Computed values

AsNiO3 (Pnma) / r2SCAN (remark: not the ground state; doubtful: the cells may be in different spin or electronic states, so their differences needn't come from the stated change) / density 5.750 g/cm³ / mean distance to the nearest neighbour 1.812 Å / lattice constant a 5.566 Å / lattice constant b 7.620 Å / lattice constant c 4.947 Å / mean distance from the As site to its 8 nearest neighbours 2.396 Å
Ce6Mg23Sb (Fm-3m) / r2SCAN / density 3.23 g/cm³
amorphous As24Se39Te37 / r2SCAN+rVV10 (remark: a learned potential made the glass) / density 4.95 g/cm³
LiVTe2 (C2/m) / r2SCAN / density 5.54 g/cm³ / energy above competing phases 23 meV/atom / cohesive energy 3.48 eV/atom / states at Fermi level 0.31 per eV per atom
amorphous In22.8Ga17.2O60 / r2SCAN+rVV10 (remark: a learned potential made the glass) / density 6.224 g/cm³ / Young's modulus 113.633 GPa / mean coordination of the cations 5.150 / mean bond length 2.054 Å / formation energy -1.882 eV/atom
MnCrTa2N2 (P4mm) / r2SCAN / density 11.93 g/cm³ / energy above competing phases 119 meV/atom / cohesive energy 6.15 eV/atom / states at Fermi level 0.42 per eV per atom
Mg3Ni3MnO8 (C2/m) / r2SCAN+U / density 4.93 g/cm³ / energy above competing phases 0 meV/atom
rhombohedral tricalcium silicate (R3m) / r2SCAN / density 3.13 g/cm³ [lab value: density = 3.02 g/cm³ (hatrurite)]